Calculated properties

compound & symmetry & theory & vibrational entropy at 298 K by r2SCAN+U [J/(mol K)] & lowest phonon among the waves that double the cell (negative if imaginary) by r2SCAN+U [cm⁻¹] & ratio of the lowest phonon gap's upper edge to its lower (1 if there is no gap) by r2SCAN+U & highest phonon at Γ without the LO shift by r2SCAN+U [cm⁻¹] & most imaginary phonon (negative, or 0 if there is none) by r2SCAN+U [cm⁻¹] & lowest optical phonon at Γ (negative if imaginary) by r2SCAN+U [cm⁻¹] \\
\hline
CrMoF₆ & #148 & harmonic phonons (r2SCAN+U, with PBE+U's Born charges) & 172.0 & 84 & 1.12 & 629 & 0 & 140 \\